Simulation summary

r²SCAN shifted to the HSE06 gap predicts that monoclinic Mg2ZnN2 (C2/m) has an index of refraction for b-polarized light (589 nm) of 2.19, a principal refractive index at 589 nm (26° from a) of 2.36 and a 589 nm refractive index for polarization 60° off the c-axis of 2.57.
r²SCAN+rVV10 shifted to the HSE06 gap gives hexagonal Ba10Bi3Sb3 (P-62m) an index of refraction at 589 nm for light polarized perpendicular to the c-axis of 3.79 and a real part of the refractive index for E ∥ c at 589 nm of 3.76.
r²SCAN+rVV10 shifted to the HSE06 gap predicts that triclinic C16H16CuO4 (P-1) has a 589 nm refractive index along an indicatrix axis inclined at 40° to b of 1.67, a principal refractive index at 589 nm (28° from a) of 1.82 and a 589 nm refractive index for polarization 46° off the c-axis of 1.89.
r²SCAN+rVV10 shifted to the HSE06 gap gives monoclinic NbVS4 (Pm) a principal refractive index at 589 nm (axis nearly normal to the ab plane) of 2.87, a principal refractive index at 589 nm (4° from a) of 3.14 and an index of refraction for b-polarized light (589 nm) of 3.61.
r²SCAN+U shifted to the HSE06 gap gives monoclinic CeB4O6(OH)2Cl (Cc) a 589 nm refractive index for polarization 7° off the c-axis of 1.62, an index of refraction for b-polarized light (589 nm) of 1.64 and a refractive index at 589 nm nearly parallel to a* of 1.65.
r²SCAN+rVV10 shifted to the HSE06 gap predicts that Y2GeBr2 (R-3m) has an index of refraction at 589 nm for light polarized perpendicular to the c-axis of 2.40 and a real part of the refractive index for E ∥ c at 589 nm of 3.17.
r²SCAN shifted to the HSE06 gap predicts that tetragonal Li2CN2 (I4/mmm) has an index of refraction at 589 nm for light polarized perpendicular to the c-axis of 1.50 and a real part of the refractive index for E ∥ c at 589 nm of 2.07.
r²SCAN+rVV10 shifted to the HSE06 gap predicts that orthorhombic C5H3N3 (P212121) has a refractive index n along [100] at λ = 589 nm of 1.60, an index of refraction for b-polarized light (589 nm) of 2.05 and a real part of the refractive index for E ∥ c at 589 nm of 1.75.
r²SCAN+rVV10 shifted to the HSE06 gap predicts that UBr2Cl (Cmcm) has a refractive index n along [100] at λ = 589 nm of 3.03, an index of refraction for b-polarized light (589 nm) of 2.01 and a real part of the refractive index for E ∥ c at 589 nm of 2.22.
r²SCAN+rVV10 shifted to the HSE06 gap predicts that monoclinic CaSbS2I (C2/m) has a 589 nm refractive index for polarization 37° off the c-axis of 2.63, a principal refractive index at 589 nm (41° from a) of 2.90 and an index of refraction for b-polarized light (589 nm) of 3.10.
r²SCAN shifted to the HSE06 gap predicts that tetragonal CaSiP2 (I-42d) has an index of refraction at 589 nm for light polarized perpendicular to the c-axis of 3.28 and a real part of the refractive index for E ∥ c at 589 nm of 3.10.
r²SCAN+rVV10 shifted to the HSE06 gap gives orthorhombic TlNCl (Immm) a refractive index n along [100] at λ = 589 nm of 1.95, an index of refraction for b-polarized light (589 nm) of 2.02 and a real part of the refractive index for E ∥ c at 589 nm of 1.89.